Calculated properties

1. monoclinic HfO2, pair made of lanthanum substituting for hafnium and sulfur substituting for oxygen (La(Hf)–S(O)): r2SCAN (remark: the host may rearrange around La_Hf–S_O(+3); a level of La_Hf–S_O may be missing) transition level above valence band (+3/+1) 0.92 eV
2. Li4ScOsO6 (space group C2, #5): r2SCAN elastic constant (C44) 42.9 GPa, elastic constant (C55) 47.8 GPa, elastic constant (C66) 78.4 GPa, elastic constant (C15) 19.8 GPa, elastic constant (C25) -22.2 GPa, elastic constant (C35) -1.8 GPa
3. NiCoO2 (space group R-3m), +1.2% biaxial strain in the (0001) plane: PBEsol lowest optical phonon at the zone centre (negative if imaginary) 190.0 cm⁻¹
4. monoclinic Cu2SiS3 (space group Cc, #9): r²SCAN+SOC undoped Seebeck coefficient (best conducting, 900 K) -316 μV/K, undoped Seebeck coefficient (second, 900 K) -426 μV/K, undoped Seebeck coefficient (third, 900 K) -265 μV/K